We ran r²SCAN+rVV10 shifted to the HSE06 gap on Cs₄InBr₅ (space group I4, #79) and found that its refractive index at 589 nm (across c) is 1.80 and its refractive index at 589 nm (along c) is 1.82.
When KMn₂Cl₆ (space group C2/m, #12) is calculated with r²SCAN+U+rVV10 shifted to the HSE06 gap, the refractive index at 589 nm (at 36° from a) is 1.74, the refractive index at 589 nm (at 33° from c) is 1.71 and the refractive index at 589 nm (along b) is 2.31.
When KCaNiCl₆ (space group C2, #5) is calculated with r²SCAN+U+rVV10 shifted to the HSE06 gap, the refractive index at 589 nm (at 15° from a) is 1.58, the refractive index at 589 nm (along b) is 1.59 and the refractive index at 589 nm (at 12° from c) is 1.76.
When type-d potassium copper fluoride is calculated with r²SCAN shifted to the HSE06 gap, the refractive index at 589 nm (across c) is 1.71 and the refractive index at 589 nm (along c) is 1.66.
We ran r²SCAN shifted to the HSE06 gap on Na2UGeO6 (space group P42/m) and found that its refractive index at 589 nm (across c) is 1.83 and its refractive index at 589 nm (along c) is 1.77.
We ran r²SCAN shifted to the HSE06 gap on Pr₂Pd₂O₅ (space group P4₂/m, #84) and found that its refractive index at 589 nm (across c) is 2.45 and its refractive index at 589 nm (along c) is 2.74.
When NaAmP₂S₆ (space group P1̄, #2) is calculated with r²SCAN shifted to the HSE06 gap, the refractive index at 589 nm (at 41° from a) is 2.16, the refractive index at 589 nm (at 49° from a) is 2.34 and the refractive index at 589 nm (at 37° from c) is 2.52.
When CH₄LiO₃P (space group P2₁/c, #14) is calculated with r²SCAN+rVV10 shifted to the HSE06 gap, the refractive index at 589 nm (at 31° from c) is 1.52, the refractive index at 589 nm (at 38° from a) is 1.53 and the refractive index at 589 nm (along b) is 1.55.
We ran r²SCAN+rVV10 shifted to the HSE06 gap on Zr₆CBr₁₂ (space group R3̄, #148) and found that its refractive index at 589 nm (across c) is 2.64 and its refractive index at 589 nm (along c) is 2.33.
We ran r²SCAN shifted to the HSE06 gap on K₃DyHo₂O₆ (space group C2/m, #12) and found that its refractive index at 589 nm (perpendicular to the ab plane) is 1.78, its refractive index at 589 nm (along b) is 1.86 and its refractive index at 589 nm (along a) is 1.86.
We ran r²SCAN+rVV10 shifted to the HSE06 gap on Ta₃SeCl₇ (space group P3m1, #156) and found that its refractive index at 589 nm (across c) is 2.13 and its refractive index at 589 nm (along c) is 2.41.
When KVTeO₆ (space group P3̄1c, #163) is calculated with r²SCAN shifted to the HSE06 gap, the refractive index at 589 nm (across c) is 2.17 and the refractive index at 589 nm (along c) is 1.95.
We ran r²SCAN shifted to the HSE06 gap on RbAuO₂ (space group Cmcm, #63) and found that its refractive index at 589 nm (along a) is 1.62, its refractive index at 589 nm (along b) is 1.95 and its refractive index at 589 nm (along c) is 2.12.
We ran r²SCAN shifted to the HSE06 gap on hexagonal β-copper(I) thiocyanate and found that its refractive index at 589 nm (across c) is 1.97 and its refractive index at 589 nm (along c) is 2.68.
When CuNpCl₅ (space group C2/c, #15) is calculated with r²SCAN+rVV10 shifted to the HSE06 gap, the refractive index at 589 nm (along b) is 2.08, the refractive index at 589 nm (at 41° from a) is 2.38 and the refractive index at 589 nm (at 13° from c) is 3.62.
When Ba₂CaCuSb₂F₁₄ (space group C2/c, #15) is calculated with r²SCAN shifted to the HSE06 gap, the refractive index at 589 nm (at 40° from c) is 1.59, the refractive index at 589 nm (along b) is 1.59 and the refractive index at 589 nm (at 44° from a) is 1.60.
When C₁₃H₉NO₃ (space group P1̄, #2) is calculated with r²SCAN+rVV10 shifted to the HSE06 gap, the refractive index at 589 nm (at 13° from b) is 1.61, the refractive index at 589 nm (at 30° from a) is 1.91 and the refractive index at 589 nm (at 21° from c) is 2.33.
We ran r²SCAN+rVV10 shifted to the HSE06 gap on C₈H₁₄CaN₄O₈S₂ (space group P1̄, #2) and found that its refractive index at 589 nm (at 39° from b) is 1.57, its refractive index at 589 nm (at 39° from c) is 1.98 and its refractive index at 589 nm (at 54° from b) is 2.01.
We ran r²SCAN+rVV10 shifted to the HSE06 gap on K₂PbUS₄ (space group P2/m, #10) and found that its refractive index at 589 nm (nearly perpendicular to the ab plane) is 2.19, its refractive index at 589 nm (at 5° from a) is 2.42 and its refractive index at 589 nm (along b) is 2.46.
We ran r²SCAN shifted to the HSE06 gap on Li₂ZnHfO₄ (space group I4̄m2, #119) and found that its refractive index at 589 nm (across c) is 1.95 and its refractive index at 589 nm (along c) is 1.99.
We ran r²SCAN+rVV10 shifted to the HSE06 gap on NaYTeSe (space group R3m) and found that its refractive index at 589 nm (across c) is 2.82 and its refractive index at 589 nm (along c) is 2.56.
When VSb(PO₄)₂ (space group P2₁/m, #11) is calculated with r²SCAN+U shifted to the HSE06 gap, the refractive index at 589 nm (nearly perpendicular to the bc plane) is 1.78, the refractive index at 589 nm (at 5° from c) is 1.83 and the refractive index at 589 nm (along b) is 1.90.
We ran r²SCAN+U shifted to the HSE06 gap on LiMnP₂O₇ (space group C2, #5) and found that its refractive index at 589 nm (at 23° from a) is 1.66, its refractive index at 589 nm (along b) is 1.87 and its refractive index at 589 nm (at 40° from c) is 1.88.
We ran r²SCAN shifted to the HSE06 gap on Cs₃RbTe₂O₈ (space group P3̄m1, #164) and found that its refractive index at 589 nm (across c) is 1.67 and its refractive index at 589 nm (along c) is 1.71.